Calculations on ScNiB4 (Pbam, no. 55) with r2SCAN yield an Im ε_inter at ħω = 0.5 eV of 58, an Im ε_inter at ħω = 0.75 eV of 46, an Im ε_inter at ħω = 1 eV of 25, an Im ε_inter at ħω = 1.25 eV of 18, an Im ε_inter at ħω = 1.5 eV of 14 and an Im ε_inter at ħω = 2 eV of 13. Calculations on Mg2HfTaN4 (P2/m, no. 10) with r2SCAN yield an Im ε_inter at ħω = 0.5 eV of 1.2, an Im ε_inter at ħω = 0.75 eV of 0.28, an Im ε_inter at ħω = 1 eV of 0.41, an Im ε_inter at ħω = 1.25 eV of 2.6, an Im ε_inter at ħω = 1.5 eV of 0.79 and an Im ε_inter at ħω = 2 eV of 0.15. Calculations on Y6Zn23P (Fm-3m, no. 225) with r2SCAN yield an Im ε_inter at ħω = 3 eV of 20 and an Im ε_inter at ħω = 5 eV of 6.2. With r²SCAN+rVV10, we obtain for La2ZnBi4 (P-4m2, no. 115) an Im ε_inter at ħω = 3 eV of 19 and an Im ε_inter at ħω = 5 eV of 6.8.